First-principles data

When trigonal ScIr₂P₂ in No. 164 is calculated with PBEsol, quasi-harmonic to first order, at constant pressure, with the electrons' part, if any, the Cp at room temperature (PBEsol) is 114.0 J/(mol K).